amorphous Ge21Si13Sb24Te42 (at.%) by r2SCAN+D3 (remark: a learned potential made the glass) => formation energy per atom (ΔEf) 0.065 eV/atom
amorphous Sr0.51Si0.39Sc0.1O0.844N0.397 by r²SCAN (remark: a learned potential made the glass) => formation energy per atom (ΔEf) -2.537 eV/atom
amorphous (SiO2)0.84(Ta2O5)0.105(TiO2)0.055 by r²SCAN (remark: a learned potential made the glass) => formation energy per atom (ΔEf) -2.929 eV/atom
amorphous Sb25Ge10Se51.4S13.7 by r2SCAN+D3 (remark: a learned potential made the glass) => formation energy per atom (ΔEf) -0.190 eV/atom
amorphous (SiO2)0.824(Ta2O5)0.176 by r²SCAN (remark: a learned potential made the glass) => formation energy per atom (ΔEf) -2.921 eV/atom
amorphous La0.58Si0.42O1.466N0.163 by r²SCAN (remark: a learned potential made the glass) => formation energy per atom (ΔEf) -3.204 eV/atom
amorphous Ge10Si13Sb10Te34.8S32.2 (at.%) by r2SCAN+D3 (remark: a learned potential made the glass) => formation energy per atom (ΔEf) -0.236 eV/atom
amorphous As34Se66 (at.%) by r2SCAN+D3 (remark: a learned potential made the glass) => formation energy per atom (ΔEf) -0.014 eV/atom
amorphous (SrO)0.527(Al2O3)0.223(Sc2O3)0.128(SiO2)0.122 by r²SCAN (remark: a learned potential made the glass) => formation energy per atom (ΔEf) -3.269 eV/atom
amorphous (Al2O3)0.418(MgO)0.312(SiO2)0.27 by r²SCAN (remark: a learned potential made the glass) => formation energy per atom (ΔEf) -3.040 eV/atom
amorphous (MgO)0.506(Al2O3)0.176(SiO2)0.318 by r²SCAN (remark: a learned potential made the glass) => formation energy per atom (ΔEf) -2.976 eV/atom
amorphous Ga7Ge28Te65 (at.%) by r2SCAN+D3 (remark: a learned potential made the glass) => formation energy per atom (ΔEf) -0.008 eV/atom